Calculated properties

Crystal	Space group	System	Method	Remark	Electron mobility at 300 K (mean over directions) [cm²/(V s)]	Electron mobility at 300 K (along the stress) [cm²/(V s)]
2H-MoTe2	P63/mmc	-0.5% uniaxial strain along [0001]	PBEsol on HSE06 bands+SOC	doubtful	152.2	161.1